PET-OMat-S (machine-learned potential) run on CoPt3 (space group I4/mmm, #139) finished: volume of the unit cell (Z = 2) = 117.1 Å³
r2SCAN run on CaPbSn2Te4 (space group P2/m, #10) finished: volume of the conventional unit cell = 266.8 Å³, number of formula units Z = 1
PBEsol run on Mg3B2O6 (space group Pnnm) finished: unit-cell volume = 204.0 Å³, number of atoms in the cell = 22
r2SCAN run on PdSbF6 (space group Fm-3m) finished: unit cell volume = 600.1 Å³, number of formula units Z = 4
PET-OMAD-S (machine-learned potential) run on Ti3CN2 (space group P-3m1, #164) finished: unit cell volume = 56.81 Å³, number of atoms in the cell = 6
PBEsol run on CuZnAs (space group F-43m) finished: unit-cell volume = 196.6 Å³, number of atoms in the cell = 12
r2SCAN run on CaLaAuGa (space group P42/mmc) finished: unit cell volume = 205.3 Å³, number of atoms in the cell = 8
CHGNet 0.3.0 (machine-learned potential) run on face-centered cubic Ac finished: volume of the unit cell = 181.8 Å³, number of atoms in the cell = 4, volume per atom = 45.45 Å³
PBEsol run on HfNbMnCo (space group F-43m, #216) finished: unit cell volume = 231.8 Å³, number of formula units Z = 4, volume per atom = 14.49 Å³
MACE-MPA-0 (machine-learned potential) run on La2Ni4CoSi3 (space group P-4m2, #115) finished: cell volume V (Z = 1) = 161.7 Å³
PBEsol run on FeB-type HfSi (space group Pnma, #62) finished: unit-cell volume (Z = 4) = 133.4 Å³
MACE-MPA-0 (machine-learned potential) run on Pb2SnS3 (space group Immm, #71) finished: unit cell volume (Z = 2) = 318.0 Å³
HSE06 run on IrAgPtNiAl4 (space group Pmmm, #47) finished: unit cell volume = 111.7 Å³, number of atoms in the cell = 8
PBE run on Bi2O2Se (space group I4/mmm, #139) finished: cell volume V = 191.2 Å³, number of atoms in the cell = 10
PBE run on Rh2CoZn5 (space group P-1, #2) finished: unit cell volume (Z = 2) = 231.4 Å³
r2SCAN run on LiBa4AsSe3 (space group P6_3/mmc, #194) finished: unit cell volume = 604.8 Å³, number of formula units Z = 2
r2SCAN+SOC run on NbSi2 (space group Cmcm, #63) finished: volume of the conventional unit cell (Z = 4) = 180.1 Å³, volume per atom = 15.01 Å³
PET-OMAD-S (machine-learned potential) run on MgTe2 (space group Pnnm, #58) finished: unit-cell volume = 177.1 Å³, number of formula units Z = 2
WC run on CaC2-III (space group C2/m, #12) finished: volume of the conventional unit cell = 188.5 Å³, number of atoms in the cell = 12
r2SCAN+rVV10 run on BaTi2O5 (space group C2, #5) finished: volume of the unit cell (48 atoms) = 605.6 Å³
r2SCAN run on Na6UO6 (space group R-3, #148) finished: conventional cell volume (hexagonal axes) = 546.0 Å³, number of formula units Z = 3
PET-OMat-S (machine-learned potential) run on TiAlBr6 (space group R-3, #148) finished: volume of the unit cell (hexagonal axes, 24 atoms) = 646.0 Å³
r2SCAN run on In6N5P (space group P3m1, #156) finished: unit cell volume = 204.2 Å³, number of formula units Z = 1
r2SCAN run on Ti2Ru4AlSi (space group P4/mmm, #123) finished: cell volume (8 atoms) = 108.4 Å³
PBE+D3(BJ)+SOC run on NiAs-type SnCu (space group P63/mmc) finished: unit-cell volume (4 atoms) = 73.78 Å³
PBEsol run on AlGa2NAs2 (space group Imm2, #44) finished: conventional cell volume (Z = 2) = 216.1 Å³, volume per atom = 18.01 Å³
r2SCAN run on CaAl2SiO6 (space group C2, #5) finished: cell volume = 421.2 Å³, number of atoms in the cell = 40, volume per atom = 10.53 Å³
LDA run on La2Si3O9 (space group P6_3/m, #176) finished: unit cell volume = 385.4 Å³, number of formula units Z = 2, volume per atom = 13.76 Å³
r2SCAN+D4 run on GaHfSe3 (space group R-3, #148) finished: conventional cell volume (hexagonal axes, Z = 6) = 748.8 Å³
MACE-MPA-0 (machine-learned potential) run on SnHg4Se5 (space group I-4) finished: conventional cell volume = 655.5 Å³, number of atoms in the cell = 20, volume per atom = 32.77 Å³
PBEsol run on LaHfNbN3 (space group P21/m) finished: conventional cell volume (12 atoms) = 155.4 Å³, volume per atom = 12.95 Å³
r2SCAN+rVV10 run on orthorhombic Sr2Si finished: cell volume V = 394.8 Å³, number of atoms in the cell = 12